{"compound": "NbZr3", "space_group": "Pmm2, No. 25", "method": "hybrid DFT (HSE06)", "remark": "doubtful: it includes the strain energy of another functional's geometry", "formation energy [eV/atom]": 0.15}
{"compound": "BaSr2SnCl8", "space_group": "Pmmm, No. 47", "method": "r2SCAN+rVV10 shifted to the HSE06 gap", "refractive index at 589 nm (along a)": 1.88, "refractive index at 589 nm (along b)": 1.89, "refractive index at 589 nm (along c)": 1.89}
{"compound": "MnFe", "space_group": "C2/m, No. 12", "method": "DFT (r2SCAN)", "magnetic moment [μB/atom]": 0.00}
{"compound": "Y6NiIr5", "space_group": "Cmmm, No. 65", "method": "DFT (r2SCAN)", "mean Bader charge (Y) [e]": 1.67, "mean Bader charge (Ni) [e]": -1.00, "mean Bader charge (Ir) [e]": -1.80}
{"compound": "RaMn(AsO4)2", "space_group": "C2/m, No. 12", "method": "r2SCAN+U shifted to the HSE06 gap", "onset of direct absorption at 1 per μm [eV]": 3.99, "calculated onset above band gap [eV]": 0.39, "onset of direct absorption at 10 per μm [eV]": 4.17, "direct absorption at 589 nm [per μm]": 0.00, "efficiency of an ideal solar cell 0.5 μm thick by direct absorption [%]": 0.3}
{"compound": "CaCo2SiSb", "space_group": "I4mm, No. 107", "method": "PBEsol+DMFT", "largest lasting moment of a d shell in the paramagnet [μB]": 0.184, "largest instantaneous moment of a d shell [μB]": 1.371, "mass enhancement of the quasiparticles": 1.372}
{"compound": "SrMg3Ge2", "space_group": "Pn-3m, No. 224", "method": "PBEsol+D3", "remark": "doubtful: it includes the strain energy of another functional's geometry", "formation energy [eV/atom]": -0.25}
{"compound": "NaLiTe", "space_group": "Pnma", "system": "Br substituting for Te, 1 in 8", "method": "DFT (r2SCAN)", "calculated widest gap near the Fermi level [eV]": 2.627, "calculated gap between filled and empty levels [eV]": 0.000}
{"compound": "Rb2Ni3S4", "space_group": "P63/mmc, No. 194", "method": "DFT (r2SCAN)", "calculated band gap [eV]": 1.04}
{"compound": "C16H11BrO", "space_group": "Pc, No. 7", "method": "r2SCAN+rVV10 shifted to the HSE06 gap", "refractive index at long wavelengths": 1.95, "electronic permittivity": 3.80, "refractive index at 589 nm": 2.10, "birefringence at long wavelengths": 0.111, "birefringence at 589 nm": 0.189, "Abbe number": 6.1}
{"compound": "CsScTe2", "space_group": "C2/c, No. 15", "method": "GAM", "remark": "doubtful: it includes the strain energy of another functional's geometry", "formation energy [eV/atom]": -0.92}
{"compound": "Sc4AuSiC2", "space_group": "P-6m2, No. 187", "method": "DFT (r2SCAN)", "field gradient Vzz (Si) [×10²¹ V/m²]": -9.37, "field gradient's asymmetry (Si)": 0.00, "field gradient Vzz (C) [×10²¹ V/m²]": 0.60, "field gradient's asymmetry (C)": 0.00}
{"compound": "Ti10O19", "space_group": "C2/m, No. 12", "system": "(20-9) surface", "method": "DFT (r2SCAN)", "work function [eV]": 4.22}
{"compound": "MgSnVF6", "space_group": "P-31c, No. 163", "method": "r2SCAN + SOC", "orbital moments (spins along c, V) [μB]": -0.028, "orbital moments (spins along [1 −1 0], V) [μB]": -0.027}
{"compound": "Ba2ZnSnSe5", "space_group": "Cmc21, No. 36", "method": "r2SCAN+rVV10", "energy above hull [meV/atom]": 52, "cohesive energy [eV/atom]": 3.96, "density [g/cm³]": 5.54, "formation energy with spin-orbit coupling [eV/atom]": -1.388}
{"compound": "PtInAl", "space_group": "Pnma, No. 62", "method": "DFT (r2SCAN)", "states at the Fermi level per eV per atom of its element (Pt 5d)": 0.21, "states at the Fermi level per eV per atom of its element (In 5s)": 0.10, "states at the Fermi level per eV per atom of its element (In 5p)": 0.24, "states at the Fermi level per eV per atom of its element (Al 3p)": 0.26}